Simulation summary

Within r2SCAN, triclinic barium copper oxide Ba10Cu5O17 [P-1] is found to have a cell volume V of 522.2 Å³ and a number of formula units Z of 1.
Within r2SCAN, rhombohedral calcium plutonium hydride Ca4PuH10 [R-3m] is found to have a cell volume V (hexagonal axes) of 589.0 Å³ and a number of atoms in the cell of 45.
monoclinic BrI2 [C2] was studied in HSE06+D3(BJ), where its cell volume V equals 458.8 Å³ and its number of formula units Z equals 4.
Within r2SCAN, tetragonal Rh-Al compound Rh5Al [P4/mmm] is found to have a cell volume V (Z = 1) of 81.67 Å³ and a volume per atom of 13.61 Å³.
HgInGa4Se8 [P-42m] was studied in r2SCAN, where its cell volume V (14 atoms) equals 374.2 Å³.
Within HSE06+D3(BJ), hexagonal GaSeTeTl [P-6m2] is found to have a cell volume V of 228.2 Å³ and a number of atoms in the cell of 8.
RuCo4Rh4 [Cm] was studied in PBEsol, where its cell volume V equals 218.3 Å³, its number of atoms in the cell equals 18 and its volume per atom equals 12.13 Å³.
Within r2SCAN, orthorhombic barium strontium sulfide Ba2SrS3 [Immm] is found to have a cell volume V (12 atoms) of 375.6 Å³.
orthorhombic Mg3SSe2 [Immm] was studied in PBEsol+D3, where its cell volume V (Z = 2) equals 231.0 Å³.
Within HSE06, sulvanite-type Cu3NbTe4 is found to have a cell volume V of 218.3 Å³ and a number of atoms in the cell of 8.
Within r2SCAN, monoclinic cesium manganese oxide Cs5Mn2O6 [C2/m] is found to have a cell volume V of 1263 Å³ and a number of formula units Z of 4.
Within PBEsol, Ba4AgAu2Bi [R-3m] is found to have a cell volume V (hexagonal axes) of 789.3 Å³, a number of atoms in the cell of 24 and a volume per atom of 32.89 Å³.